First-principles data

Mg2V2I3Br5 in Cm, No. 8 / HLE17 (remark: not the ground state) / total magnetic moment 5.99 μB/formula unit
Ca3GeH2 in Cmcm / DFT-r2SCAN / magnetic moment 0.00 μB per formula unit
Ba2FeLi in R3m / rVV10+SOC (remark: not the ground state) / magnetic moment 2.40 μB/formula unit
BFN (Ba2FeNbO6) in P4/mmm, No. 123 / AM05 (remark: not the ground state) / total spin moment 3.99 μB/formula unit
Fe4PdPt3 in I4/mmm, No. 139 / r2SCAN+rVV10 (remark: another spin order may be lower) / net magnetic moment per formula unit 14.21 μB
half-Heusler ErAuSn in F-43m, No. 216 / r2SCAN+rVV10 (remark: 4f moments left out) / total magnetic moment 0.00 μB per formula unit
delta-NiIn in Pm-3m, No. 221 / DFT-r2SCAN / net magnetic moment 0.00 μB per formula unit
Y2FeCo3 in R-3m / DFT-r2SCAN / total magnetic moment 4.98 μB/formula unit
MoReS4 in P-6m2, No. 187 / r2SCAN+rVV10 (remark: another spin order may be lower) / net magnetic moment 0.86 μB per formula unit
Er2AsO2 in I4/mmm, No. 139 / mBEEF (remark: another spin order may be lower) / net moment 5.91 μB per formula unit
C11b molybdenum digermanide / DFT-r2SCAN / total magnetic moment 0.00 μB/formula unit
LiTi2Fe6O13 in P1, No. 1 / DFT-r2SCAN (remark: another spin order may be lower) / net magnetic moment 19.01 μB per formula unit
LiCoSe in Pmma / DFT-r2SCAN / magnetic moment 0.00 μB per formula unit
Th3PN3 in R3m, No. 160 / DFT-r2SCAN / magnetic moment 0.00 μB/formula unit
Mg3Rh in P-1, No. 2 / DFT-r2SCAN / net moment 0.00 μB per formula unit
Sc2MnGa8 in P4/mmm, No. 123 / DFT-r2SCAN / net magnetic moment 0.00 μB per formula unit
CrPS4 in C2/m / DFT-PBE / total spin moment 3.0 μB/formula unit
BaEu2V2O8 in R-3m / DFT-r2SCAN / net moment per formula unit 14.00 μB
WFe3Pt12 in P4/mmm, No. 123 / DFT-r2SCAN / magnetic moment per formula unit 0.00 μB
Ni2CoGe in P4/mmm, No. 123 / DFT-r2SCAN / net magnetic moment per formula unit 0.00 μB
HfCrRuAl in F-43m, No. 216 / DFT-r2SCAN / net magnetic moment 3.0 μB per formula unit
La2CoCuSb4 in P-4m2, No. 115 / SCAN (remark: another spin order may be lower) / total magnetic moment per formula unit 1.93 μB
MgMn2HgSTe3 in Pm, No. 6 / DFT (LDA) (remark: not the ground state) / total magnetic moment per formula unit 9.88 μB
Ag2MgSnO4 in C2/m / DFT-r2SCAN / total spin moment 0.00 μB per formula unit
inverse trirutile Cr2WO6 in P42/mnm / r2SCAN+U / magnetic moment per formula unit 0.00 μB
Ba2FeAgO6 in Fm-3m, No. 225 / MS-PBEl (remark: not the ground state) / total magnetic moment per formula unit 3.17 μB
ScNiCoIn in F-43m, No. 216 / DFT-r2SCAN (remark: other calculations of this phase find no net moment) / total magnetic moment 1.16 μB per formula unit
uranyl selenite (UO2(SeO3)) in P21/m, No. 11 / r2SCAN+rVV10 / total spin moment per formula unit 0.00 μB
YCd3 in Fm-3m, No. 225 / DFT-r2SCAN / magnetic moment 0.00 μB/formula unit
Cr3Ir13 in Amm2, No. 38 / DFT (LDA) (remark: doubtful) / magnetic moment 0.00 μB per formula unit
Fe3Pt2Ni3 in P-4m2, No. 115 / DFT-r2SCAN (remark: another spin order may be lower) / total spin moment per formula unit 12.53 μB
BiSbTe2S in R3m, No. 160 / DFT-r2SCAN / net magnetic moment 0.00 μB/formula unit